## La5Y11O24 [P1]
r2SCAN results
wavenumber ν̃ of the most intense IR line: 280 1/cm
integrated IR intensity (strongest peak): 2985 km/mol
total infrared intensity: 34781 km/mol
maximum polar-mode LO frequency ωLO: 595 1/cm

## Y2Cu2O2SeS [P4mm]
r2SCAN results
wavenumber ν̃ of the most intense IR line: 381 1/cm
integrated IR intensity (strongest peak): 2634 km/mol
total infrared intensity: 5244 km/mol
maximum polar-mode LO frequency ωLO: 590 1/cm

## InCr(BF4)F2 [P1]
r2SCAN+U and HSE06 results
wavenumber ν̃ of the most intense IR line: 1134 1/cm
integrated IR intensity (strongest peak): 958 km/mol
total infrared intensity: 4002 km/mol
maximum polar-mode LO frequency ωLO: 1189 1/cm

## delafossite CuScO2 [R-3m]
r2SCAN results
wavenumber ν̃ of the most intense IR line: 354 1/cm
integrated IR intensity (strongest peak): 2098 km/mol
total infrared intensity: 3023 km/mol
maximum polar-mode LO frequency ωLO: 747 1/cm